{"formula": "IrSrZn2", "sg": "R3m", "case": "ε_biax = -4.5% in the (0001) plane", "xc": "PBEsol", "remark": "without LO-TO splitting", "highest phonon wavenumber at q = 0 (without LO–TO splitting) [cm⁻¹]": 288}
{"formula": "Al4CaS7", "sg": "Pmn21", "case": "interstitial Al", "xc": "r²SCAN with HSE06 band edges", "remark": "further charges may be stable", "E_ZPL (electron capture, initial charge +2) [eV]": 2.26, "dFC (electron capture, initial charge state +2) [eV]": 0.50, "emission peak energy for radiative electron capture in charge state +2 [eV]": 1.76, "PL FWHM (300 K, electron capture, initial charge +2) [eV]": 0.45}
{"formula": "AlCd2CuS4", "sg": "I-4", "case": "at the lattice parameters of CuHg2AlS4", "xc": "r2SCAN", "lowest zone-centre optic mode frequency (negative when imaginary) [cm⁻¹]": 63.63}
{"formula": "hafnium zirconate", "sg": "Pc", "case": "Ti substituting for Hf adjacent to Al substituting for Zr, ordered alloy phase", "xc": "HSE06", "remark": "shallow levels aren't counted", "min. stable charge state [e]": -3}